Computed values

Formula; Symmetry; Theory; Remark; Result
La2PdPt; P21/m; r2SCAN; -; elastic constant (C46) 2.1 GPa
BaAg2HfS4; I222; r2SCAN+rVV10 and r2SCAN; -; "elastic constant (C44) 11.7 GPa; elastic constant (C55) 8.9 GPa; elastic constant (C66) 18.8 GPa"
CH6MnN10; P2_1/c; r2SCAN+rVV10; -; "elastic constant (C44) 12.9 GPa; elastic constant (C55) 10.2 GPa; elastic constant (C66) 10.7 GPa; elastic constant (C15) -4.5 GPa; elastic constant (C25) 1.3 GPa; elastic constant (C35) 2.2 GPa"
CsSb2F7; C2/c; r2SCAN; -; "elastic constant (C44) 7.1 GPa; elastic constant (C55) 11.1 GPa; elastic constant (C66) 10.6 GPa; elastic constant (C15) -2.7 GPa; elastic constant (C25) -2.7 GPa; elastic constant (C35) -2.4 GPa"
ZnHfF6; R-3; r2SCAN; -; "elastic constant (C11) 39.3 GPa; elastic constant (C12) -20.7 GPa; elastic constant (C13) 14.0 GPa; elastic constant (C33) 70.6 GPa; elastic constant (C44) 35.3 GPa; elastic constant (C14) -16.4 GPa"
Mg2Cd3TeS4; I-4m2; r2SCAN+rVV10; -; "elastic constant (C11) 87.9 GPa; elastic constant (C12) 37.3 GPa; elastic constant (C13) 50.5 GPa; elastic constant (C33) 61.3 GPa; elastic constant (C44) 22.3 GPa; elastic constant (C66) 11.8 GPa"
BaRhNbO6; C2; r2SCAN; -; "elastic constant (C11) 98.2 GPa; elastic constant (C12) 36.9 GPa; elastic constant (C13) 56.9 GPa; elastic constant (C22) 155 GPa; elastic constant (C23) 85.6 GPa; elastic constant (C33) 145 GPa"
AgP4N7; Pmn2_1; r2SCAN; -; "elastic constant (C44) 71.7 GPa; elastic constant (C55) 65.5 GPa; elastic constant (C66) 46.7 GPa"
GdRuGa3; Pm-3m; r2SCAN; -; "elastic constant (C11) 181 GPa; elastic constant (C12) 87.2 GPa; elastic constant (C44) 81.8 GPa"
MgNiP2O7; P-1; r2SCAN+U; -; "elastic constant (C11) 256 GPa; elastic constant (C12) 79.5 GPa; elastic constant (C13) 47.4 GPa; elastic constant (C22) 152 GPa; elastic constant (C23) 25.1 GPa; elastic constant (C33) 121 GPa"
Cd2Mn3O8; C2/m; r2SCAN+U; -; "elastic constant (C44) 84.6 GPa; elastic constant (C55) 53.9 GPa; elastic constant (C66) 29.1 GPa; elastic constant (C15) 3.6 GPa; elastic constant (C25) -2.2 GPa; elastic constant (C35) -35.0 GPa"
Y4AuTe3; Cmmm; r2SCAN+rVV10; -; "elastic constant (C11) 103 GPa; elastic constant (C12) 24.0 GPa; elastic constant (C13) 66.6 GPa; elastic constant (C22) 139 GPa; elastic constant (C23) 19.3 GPa; elastic constant (C33) 107 GPa"
La4N2Se2S; C2/m; r2SCAN; -; "elastic constant (C44) 14.6 GPa; elastic constant (C55) 13.4 GPa; elastic constant (C66) 43.0 GPa; elastic constant (C15) -1.0 GPa; elastic constant (C25) -8.3 GPa; elastic constant (C35) 3.2 GPa"
Sr2CoScO5; P2_1; r2SCAN+U; -; "elastic constant (C11) 218 GPa; elastic constant (C12) 47.5 GPa; elastic constant (C13) 44.0 GPa; elastic constant (C22) 121 GPa; elastic constant (C23) 71.2 GPa; elastic constant (C33) 85.5 GPa"
Cu2WTe4; I-42m; r2SCAN+rVV10 and r2SCAN; -; "elastic constant (C11) 69.5 GPa; elastic constant (C12) 15.2 GPa; elastic constant (C13) 12.0 GPa; elastic constant (C33) 33.1 GPa; elastic constant (C44) 12.9 GPa; elastic constant (C66) 25.7 GPa"
Na2CoSe2; Ibam; r2SCAN; -; "elastic constant (C44) 11.9 GPa; elastic constant (C55) 19.4 GPa; elastic constant (C66) 13.1 GPa"
Cu2ZrTe2S; C2/m; r2SCAN; -; "elastic constant (C11) 96.9 GPa; elastic constant (C12) 33.0 GPa; elastic constant (C13) 31.4 GPa; elastic constant (C22) 109 GPa; elastic constant (C23) 30.9 GPa; elastic constant (C33) 61.2 GPa"
CaSc5In3; P6_3/mcm; r2SCAN; -; "elastic constant (C11) 126 GPa; elastic constant (C12) 47.8 GPa; elastic constant (C13) 25.9 GPa; elastic constant (C33) 115 GPa; elastic constant (C44) 41.7 GPa"
InIr2O6; P2_1/m; r2SCAN; -; "elastic constant (C44) 107 GPa; elastic constant (C55) 92.7 GPa; elastic constant (C66) 99.9 GPa; elastic constant (C15) 0.8 GPa; elastic constant (C25) 6.3 GPa; elastic constant (C35) -4.9 GPa"
Ba2ZnSn2; C2/m; r2SCAN; -; "elastic constant (C11) 63.7 GPa; elastic constant (C12) 22.2 GPa; elastic constant (C13) 13.7 GPa; elastic constant (C22) 62.3 GPa; elastic constant (C23) 17.5 GPa; elastic constant (C33) 75.9 GPa"
BaSrMnO4; I4mm; r2SCAN+U and HSE06; -; "elastic constant (C11) 232 GPa; elastic constant (C12) 81.8 GPa; elastic constant (C13) 66.0 GPa; elastic constant (C33) 182 GPa; elastic constant (C44) 51.5 GPa; elastic constant (C66) 99.7 GPa"
Zn9Ga2Al; P4/mmm; r2SCAN; elastically unstable; "elastic constant (C11) 156 GPa; elastic constant (C12) 50.4 GPa; elastic constant (C13) 49.0 GPa; elastic constant (C33) 153 GPa; elastic constant (C44) -8.9 GPa; elastic constant (C66) -2.8 GPa"
Zr2NiPd; Amm2; r2SCAN; -; "elastic constant (C44) 11.0 GPa; elastic constant (C55) 76.7 GPa; elastic constant (C66) 68.8 GPa"
Sr2MnUO6; P21/c; r2SCAN+U; -; elastic constant (C46) 1.5 GPa
ScCo5P3; Pnma; r2SCAN; -; "elastic constant (C11) 370 GPa; elastic constant (C12) 137 GPa; elastic constant (C13) 144 GPa; elastic constant (C22) 341 GPa; elastic constant (C23) 135 GPa; elastic constant (C33) 394 GPa"
orthorhombic CDA; -; r2SCAN; -; "elastic constant (C11) 30.7 GPa; elastic constant (C12) 26.5 GPa; elastic constant (C13) 13.3 GPa; elastic constant (C22) 31.6 GPa; elastic constant (C23) 13.4 GPa; elastic constant (C33) 42.9 GPa"
FeCo3P4; Pm; r2SCAN; -; "elastic constant (C44) 139 GPa; elastic constant (C55) 151 GPa; elastic constant (C66) 131 GPa; elastic constant (C15) 0.5 GPa; elastic constant (C25) 3.4 GPa; elastic constant (C35) -0.8 GPa"
In2Sn2S3; C2/c; r2SCAN+rVV10; -; elastic constant (C46) 6.5 GPa
CaAu2GeS4; I222; r2SCAN+rVV10; elastically unstable; "elastic constant (C11) 84.7 GPa; elastic constant (C12) 13.2 GPa; elastic constant (C13) 28.7 GPa; elastic constant (C22) 60.3 GPa; elastic constant (C23) 17.0 GPa; elastic constant (C33) 33.6 GPa"
GaTeF; Pm; r2SCAN+rVV10; -; "elastic constant (C44) 21.8 GPa; elastic constant (C55) 9.1 GPa; elastic constant (C66) 24.4 GPa; elastic constant (C15) -8.6 GPa; elastic constant (C25) 1.2 GPa; elastic constant (C35) -9.7 GPa"
C13H11NO4; P-1; r2SCAN+rVV10; -; "elastic constant (C24) 2.8 GPa; elastic constant (C25) -2.3 GPa; elastic constant (C26) -2.4 GPa; elastic constant (C34) -2.0 GPa; elastic constant (C35) 6.6 GPa; elastic constant (C36) -2.2 GPa"
NiPd2Cu6; C2/m; r2SCAN; -; "elastic constant (C44) 91.3 GPa; elastic constant (C55) 85.7 GPa; elastic constant (C66) 90.3 GPa; elastic constant (C15) -1.1 GPa; elastic constant (C25) 3.7 GPa; elastic constant (C35) -2.1 GPa"